First-principles data

Within r2SCAN+rVV10, C2H12FN6O3P [Cm] is found to have a ΔEf of -0.80 eV/atom. Al4P2AsSb [I-42m] was studied in r2SCAN+rVV10, where its ΔEf equals -0.53 eV/atom. Within mBJ, Ga1 In1 Mg1 O6 Zn2 [Pm] is found to have a conduction-band effective mass of 0.38 m0. Within r2SCAN, Ca3 Ga2 [P4/mbm] is found to have a 3d-projected local density of states at the Fermi level per eV per calcium atom of 0.49, a 4s-projected local density of states at the Fermi level per eV per gallium atom of 0.020 and a 4p-projected local density of states at the Fermi level per eV per gallium atom of 0.72. Within GW (G₀W₀@r2SCAN), HfZr2TiO8 [P-42m] is found to have a calculated minimum vertical band gap of 5.385 eV. Within r2SCAN+rVV10, a (011)-oriented surface of Hg1 O8 Sm1 W2 [P1̄] is found to have a γ_surf of 0.56 J m-2. Within r2SCAN, Cr1 O5 Ti1 [Cc] is found to have a volume per atom of 13.5 Å3/atom. Cs2 H6 Si1 [P3̄m1] was studied in r2SCAN, where its distance between the nearest silicon and hydrogen atoms equals 1.61 Å and its distance between the nearest cesium and hydrogen atoms equals 2.97 Å. Within r2SCAN, Ge1 La2 Pd4 Zn3 [P4̄m2] is found to have an optical dielectric constant (real part, 633 nm) of -6.9 and a dielectric loss factor ε″ at 633 nm wavelength of 16. Within r2SCAN, As1 Mn1 Pd1 [Pnma] is found to have a volume per atom of 16.0 Å3/atom. La4 P2 Sn1 [I4̄2d] was studied in r2SCAN+rVV10, where its magnetic polarization J equals 0.015 T and its spin polarization of the density of states at the Fermi level equals -3 %. In experiments on BaTiO3 (Pm-3m), the band gap is 3.41 eV (thermal gap from high-temperature equilibrium conductivity (above 600 C), conductivity minimum vs PO2). cubic BaTiO3 [Pm-3m] was studied in GW (G₀W₀@PBE), where its calculated minimum vertical band gap equals 3.169 eV.